Calculated properties

Compound	Symmetry	Theory	ΔE_hull [meV/atom]	Energy of cohesion [eV/atom]	DOS at the Fermi level [per eV per atom]	Sommerfeld constant without mass enhancement [mJ/(mol K²)]	Theoretical density [g cm⁻³]
hexagonal LaRh6SiAs3	P-6m2	r²SCAN	0.0	5.40	0.48	12.4	9.78